Calculated properties

r2SCAN+U+rVV10 predicts that Co(H2PO4)2·2H2O (P21/c, #14) has a one-dimensional rms displacement of Co atoms at 298 K of 0.091 angstrom, a one-dimensional rms displacement of H atoms at 298 K of 0.162 angstrom, a one-dimensional rms displacement of P atoms at 298 K of 0.095 angstrom and a one-dimensional rms displacement of O atoms at 298 K of 0.124 angstrom.